DFT results

crystal; symmetry; theory; E(VB) − E(VB−1) [eV]
C17H21N; P-1; r²SCAN+rVV10; 0.28
monoclinic Dy2O3; -; DFT (r2SCAN); 0.01
PbFCl-type CaHCl; -; DFT (r2SCAN); 0.48
trigonal KSrLaBr6; P-31c; r²SCAN+rVV10; 0.00
monoclinic Mg2HfTiN4; P2/m; DFT (r2SCAN); 0.00
orthorhombic Na2DyMoO4(PO4); Ibca; DFT (r2SCAN); 0.00
orthorhombic Rb4PbP2Se8; Ibam; r²SCAN+rVV10; 0.01
rhombohedral RbSbF6; R-3; DFT (r2SCAN); 0.00
orthorhombic BiCuPdTe3; P2_12_12_1; r²SCAN+rVV10; 0.00
monoclinic CuInSeS; Cc; DFT (r2SCAN); 0.00
C32H28Ag2F2N2O4; P-1; r²SCAN+rVV10; 0.30
monoclinic C4H16As2N2O8; P2_1/c; r²SCAN+rVV10; 0.00